First-principles data

[HSE06+BSE] CsClF₆ (space group R3̄, No. 148), biaxial ε∥ = -1.6%, (0001) plane: exciton binding energy (lowest direct state) = 2.853 eV, energy of the lowest optically active exciton = 2.589 eV
[r2SCAN+rVV10] Cd2SiTe4 (space group I-42m): computed spin-orbit-corrected direct band-gap energy = 1.80 eV
[r²SCAN] BaAlGeF (space group P4/nmm): E_f = -1.90 eV atom⁻¹
[DFT-LDA] Mg₄Pt₂Ga₃(110) surface (space group C2/m, No. 12), slab thickness = 8.1 Å (remark: doubtful: it includes the strain energy of another functional's geometry): surface energy per unit area = 1.45 J/m2
[r²SCAN] La₂Ru₂In (space group C2/c, No. 15): unsigned quadrupole coupling constant (QCC) of Ru = 102 MHz, highest Ru NQR frequency = 27.2 MHz, main component Vzz of the EFG tensor at In = -13.2 ×10²¹ V/m², asymmetry parameter of the electric field gradient at In = 0.20, unsigned quadrupole coupling constant (QCC) of In = 246 MHz, highest In NQR frequency = 40.8 MHz
[r2SCAN+U] Na₂BaNpF₈ (space group I4̄m2, No. 119): local magnetic moment on Np = 2.65 μ_B
[r2SCAN + spin-orbit coupling] tetraindium tritelluride (space group Pnnm, No. 58), electrons (remark: The undoped crystal's own electrons and holes change the coefficient by 10 μV/K or more up to 10¹⁸ per cm³ at 600 K and up to 10¹⁹ at 900 K, and the second set's often at heavier doping and lower temperature too. Those values hang on the gap, and on giving electrons and holes the same relaxation time. r2SCAN usually makes a gap too narrow. HSE06 gives these bands a gap of 0.44 eV): Seebeck coefficient at 900 K and a carrier concentration of 1e+18 cm⁻³ = -130 μV/K, Seebeck coefficient at 900 K and a carrier concentration of 1e+19 cm⁻³ = -282 μV/K, Seebeck coefficient at 900 K and a carrier concentration of 1e+20 cm⁻³ = -223 μV/K, Seebeck coefficient at 900 K and a carrier concentration of 1e+21 cm⁻³ = -83 μV/K
[r2SCAN+rVV10] Pb2YUS6 (space group R3): U-projected spin moment magnitude from a calculation with spin-orbit coupling = 1.07 μ_B
[r2SCAN+rVV10] K₆Si₂OS₆ (space group P2₁/c, No. 14): m*h,b = 6.8 m_0, m*h (12° off [101̄]) = 7.3 m_0, m*h (10° off [101]) = 14 m_0
[r2SCAN+rVV10] monoclinic Zn₃Mo₂O₉(001) grown on cubic ZnSe(111)A: interface separation energy = 0.59 J/m2, shortest film–substrate distance = 2.06 Å, interface dipole potential = -0.33 eV
[GGA-PBEsol] ordered Al₀.₅Ga₀.₅ (space group P6̄m2, No. 187), constrained to the MgGa lattice: electronic DOS in a window of about ±0.2 eV centered on the Fermi energy = 0.440 states/eV per atom, average vF = 14.53 10⁵ m/s
[HSE] NbW₂RuN₄ (space group P3m1, No. 156) (remark: doubtful: it includes the strain energy of another functional's geometry): E_f = -0.28 eV atom⁻¹